Simulation summary

compound; space group; method; volume of the unit cell [Å³]; number of formula units Z
monoclinic Si5C3Ge2; C2; PET-MAD-S 1.6 (machine-learned potential); 277.0; 2